First-principles data

crystal & symmetry & theory & conventional cell volume [Å³] & number of atoms in the cell \\
\hline
Ni$_4$AgSb & C2/m, monoclinic & r2SCAN+rVV10 & 154.2 & 12 \\